DFT results

- NiIrSi (F-43m): r2SCAN with the coupling to phonons r2SCAN Sommerfeld coefficient 3.21 mJ/(mol K²)